DFT results

At the r2SCAN level, RbNpF5 (C2/c, no. 15) shows a unit cell volume (Z = 4) of 682.9 Å³.
According to r2SCAN, LiZn2GaSe4 (I-42m, no. 121) has a unit cell volume (Z = 2) of 366.4 Å³.
According to SevenNet-0 (machine-learned potential), yttrium tantalate (Cmmm, no. 65) has a unit cell volume of 164.3 Å³ and a number of formula units Z of 2.
At the SevenNet-l3i5 (machine-learned potential) level, BiTlF6 (R-3, no. 148) shows a unit cell volume (hexagonal axes, Z = 3) of 469.0 Å³.
According to LDA, CsPbCO3F (P-6m2, no. 187) has a unit cell volume (Z = 1) of 117.0 Å³.
At the r2SCAN level, Ca2Ga(CN2)2N (Cm, no. 8) shows a unit cell volume (160 atoms) of 2150 Å³.
At the PBE level, CuInHf2O6 (P4/mmm, no. 123) shows a unit cell volume of 134.8 Å³ and a number of atoms in the cell of 10.
According to r²SCAN+U, In2VO5 (Pna2_1, no. 33) has a unit cell volume of 374.7 Å³ and a number of formula units Z of 4.